Calculated properties

Calculations on orthorhombic YGe3 in Cmcm with r²SCAN yield an yttrium 4d density of states at the Fermi energy per eV per yttrium atom of 0.37, a germanium 4s density of states at the Fermi energy per eV per germanium atom of 0.023 and a germanium 4p density of states at the Fermi energy per eV per germanium atom of 0.24.